First-principles data

BaCr(PO4)2 (P-3)
functional: r2SCAN+U
unit cell volume (Z = 1): 154.1 Å³

SrAg2SbAs (P4/nmm)
functional: PET-MAD-S 1.6 (machine-learned potential)
unit cell volume: 242.5 Å³
number of atoms in the cell: 10
volume per atom: 24.25 Å³

WMoRu5Ag (Amm2)
functional: r2SCAN meta-GGA
unit cell volume (Z = 2): 229.1 Å³

Nb4Rh17Te4 (Amm2)
functional: r2SCAN meta-GGA
unit cell volume (50 atoms): 860.0 Å³
volume per atom: 17.20 Å³

NbSi2 (Cmcm)
functional: DFT-LDA
unit cell volume (Z = 4): 174.5 Å³
volume per atom: 14.54 Å³

Mn3Fe10Au3N14 (R-3m)
functional: r2SCAN meta-GGA
unit cell volume (hexagonal axes, 90 atoms): 979.2 Å³

Sr3CdIn2 (P4/mmm)
functional: r2SCAN+D4
unit cell volume (6 atoms): 198.0 Å³

ZnMoN2 (P6_3/mmc)
functional: PET-MAD-S 1.6+D3(BJ) (machine-learned potential)
unit cell volume: 76.98 Å³
number of atoms in the cell: 8